At the HSE06 with spin–orbit coupling level, holes in LaMg2TaN4 (space group Pmn21) shows a highest power factor over relaxation time (300 K) of 12 ×10¹⁰ W/(m K² s), a highest power factor over relaxation time (600 K) of 28 ×10¹⁰ W/(m K² s) and a highest power factor over relaxation time (900 K) of 38 ×10¹⁰ W/(m K² s).
According to r²SCAN+rVV10, La7PBr12 (space group R-3) has an energy of formation of -2.07 eV/atom.
According to HSE06+BSE, LiCaCoH6 (space group F-43m) (-1% biaxial strain in the (110) plane) has a refractive index at 589 nm with excitons of 2.060.
At the r²SCAN+rVV10 level, Au2BiSb2 (space group R-3m) shows an elastic constant (C11) of 97.4 GPa, an elastic constant (C12) of 62.0 GPa, an elastic constant (C13) of 67.8 GPa, an elastic constant (C33) of 86.6 GPa, an elastic constant (C44) of 5.7 GPa and an elastic constant (C14) of 8.4 GPa.
According to r²SCAN+rVV10, Bi0.55Pb0.27Si0.18O1.455 glass (remark: a learned potential made the glass) has a density of 7.617 g/cm³, a Young's modulus of 41.257 GPa, a mean coordination of the cations of 4.658, a mean bond length of 2.198 Å and a formation energy of -1.663 eV/atom.
According to r²SCAN with spin–orbit coupling, Cr3Ni3Rh2 (space group Immm) has an orbital moments (spins along a, Rh) of 0.009 μB and an orbital moments (spins along b, Rh) of 0.008 μB.
According to r2SCAN, TaFeAl (space group Imma) has a field gradient Vzz (Ta) of 3.83 ×10²¹ V/m², a field gradient's asymmetry (Ta) of 0.59, a quadrupole coupling size (Ta) of 294 MHz, a highest NQR line (Ta) of 60.7 MHz, a field gradient Vzz (Fe) of -2.20 ×10²¹ V/m² and a field gradient's asymmetry (Fe) of 0.57.
At the r2SCAN level, TaNi2Rh (space group Amm2) shows a reflectance (450 nm) of 60 %, a reflectance (550 nm) of 61 %, a reflectance (633 nm) of 60 % and a reflectance (650 nm) of 61 %.
At the r²SCAN+rVV10 level, Mg2RhBi5 (space group Cmcm) shows a calculated band gap with spin-orbit coupling of 0.00 eV.
At the r²SCAN+rVV10 level, Na4ScPu3Se8 (space group R-3m) shows an energy above hull of 7 meV/atom, a cohesive energy of 4.37 eV/atom, a density of 6.12 g/cm³ and a formation energy with spin-orbit coupling of -1.764 eV/atom.
According to HSE06, CaSO4 (space group I41/a) has a calculated least direct gap of 8.33 eV and a calculated band gap with spin-orbit coupling of 8.25 eV.
According to HSE06 with spin–orbit coupling, holes in Bi3ScSe6 (space group P21/m) has a highest power factor over relaxation time (300 K) of 3.8 ×10¹⁰ W/(m K² s), a highest power factor over relaxation time (600 K) of 7.4 ×10¹⁰ W/(m K² s) and a highest power factor over relaxation time (900 K) of 12 ×10¹⁰ W/(m K² s).
At the r2SCAN level, ZrRu4Ga3 (space group P4/mmm) shows a volume of 14.4 Å³/atom.
According to r²SCAN+U, Cs4NpBr7 (space group C2/m) has a mean Bader charge (Cs) of 0.86 e, a mean Bader charge (Np) of 1.97 e and a mean Bader charge (Br) of -0.77 e.
At the r²SCAN+rVV10 level, ordered BeBr0.5Cl1.5 (space group Cm) shows a field gradient Vzz (Be) of 0.036 ×10²¹ V/m², a field gradient's asymmetry (Be) of 0.96, a quadrupole coupling size (Be) of 0.047 MHz, a highest NQR line (Be) of 0.027 MHz, a field gradient Vzz (Br) of -22.0 ×10²¹ V/m² and a field gradient's asymmetry (Br) of 0.24.
At the r²SCAN+rVV10 level, InSe (space group C2/m) (calculated at 300 K) shows a lattice thermal conductivity of 3.6 W/(m K), an isotopically pure lattice thermal conductivity of 3.6 W/(m K), a lattice thermal conductivity in 100 nm grains of 2.4 W/(m K), a lattice thermal diffusivity of 2.7 mm²/s, an isochoric heat capacity of 1.34 MJ/(m³ K) and a heat capacity weighted anharmonic linewidth percent of frequency of 2.5. In the lab, InSe (γ, R3m) shows a thermal conductivity of 8.5 W/(m K) (in the basal plane).
According to r²SCAN+rVV10 with HSE06 band edges, Pm-3m SrTiO3(100) on a Fd-3m Si(100) substrate has a valence offset (film less substrate) of -2.77 eV and a conduction offset (film less substrate) of -0.552 eV. Measurements on the interface of Si with SrTiO3 find a valence band offset of 2 eV (Si's edge is the higher, film, epitaxial SrTiO3 on n-type Si(001), XPS) and a conduction band offset of 0 eV (in size, photoemission).
At the r2SCAN level, TlGe3SbTe5 (space group Cm) shows a lattice constant a of 7.416 Å, a lattice constant b of 4.281 Å and a lattice constant c of 19.19 Å.
At the r²SCAN with spin–orbit coupling level, Ba3La2MoO9 (space group P-3m1) shows a r2SCAN gap with the coupling of 2.34 eV.
According to r2SCAN, Y2O2(SO4) (space group C2/c) has an energy of formation of -2.95 eV/atom.
At the r2SCAN level, Sc2Co3Pd (space group P63/mmc) shows a magnetisation of 0.44 T and a spin polarisation at Fermi level of -28 %.
At the PBEsol level, CaFePtSi2 (space group I-4m2) (remark: without LO-TO splitting) shows a top optical phonon of 422 cm-1.
At the r2SCAN level, VCu2Zn3 (space group P4/mmm) shows a permittivity at 633 nm (ε1) of -6.3 and a permittivity at 633 nm (ε2) of 26.
At the r²SCAN+rVV10 shifted to the HSE06 gap level, Na2SnAs2Se6 (space group P-3) shows a refractive index at long wavelengths of 2.88, an electronic permittivity of 8.30, a refractive index at 589 nm of 3.32, a birefringence at long wavelengths of 0.369, a birefringence at 589 nm of 0.628 and an onset of direct absorption at 1 per μm of 1.64 eV.
According to r2SCAN, Ba2NiPtS6 (space group P3m1) (remark: doubtful: it includes the strain energy of another functional's geometry) has an energy of formation of -1.15 eV/atom.
According to r2SCAN, La4IrSn3 (space group Pmm2) has a plasma frequency of 2.31 eV, a rms Fermi velocity of 2.83 ×10⁵ m/s, a resistivity times mean free path of 28.4 ×10⁻¹⁶ Ω m², a lowest plasma frequency of 2.00 eV, a highest plasma frequency of 2.77 eV and a resistivity times mean free path along best axis of 22.6 ×10⁻¹⁶ Ω m².
At the r2SCAN level, BaGaPO (space group P3m1) shows a quadrupole coupling size (Ga) of 16.0 MHz, a highest NQR line (Ga) of 8.00 MHz, a field gradient Vzz (P) of -7.22 ×10²¹ V/m², a field gradient's asymmetry (P) of 0.00, a field gradient Vzz (O) of 7.12 ×10²¹ V/m² and a field gradient's asymmetry (O) of 0.00.
According to r²SCAN+U, CsTl2CeBr6 (space group P21/c) has an energy above hull of 31 meV/atom and a density of 4.69 g/cm³.
At the r2SCAN level, CaRu3B2 (space group P6/mmm) shows a net moment of 0.28 μB/atom.
According to r2SCAN, GaSn2Ge (space group I-42d) has an elastic constant (C11) of 58.7 GPa, an elastic constant (C12) of 45.4 GPa, an elastic constant (C13) of 41.9 GPa, an elastic constant (C33) of 59.7 GPa, an elastic constant (C44) of 12.1 GPa and an elastic constant (C66) of 25.7 GPa.
At the r²SCAN+rVV10 level, La4Pd2ThTe8 (space group C2) shows a density of 7.23 g/cm³, an energy above competing phases of 26 meV/atom and a cohesive energy of 5.04 eV/atom.
At the r2SCAN level, the (100) surface plane of Mn12Fe17 (space group I-43m) shows a surface energy of 1.98 J/m2.